With r²SCAN+rVV10, we obtain for lutetium orthotantalate (LuTaO$_{4}$) (space group C2/m) a cell volume V of 351.0 Å³ and a number of formula units Z of 4.

Calculations on scandium monoboride (ScB) (space group Pnma) with DFT-r2SCAN yield a unit cell volume (8 atoms) of 107.9 Å³.

With SCAN, we obtain for YAuO$_{2}$ (space group P6$_{3}$/mmc) a conventional cell volume (8 atoms) of 131.1 Å³.

With r²SCAN-L, we obtain for Rb$_{3}$ClBr$_{2}$ (space group P-3m1) a volume of the conventional unit cell (6 atoms) of 231.0 Å³.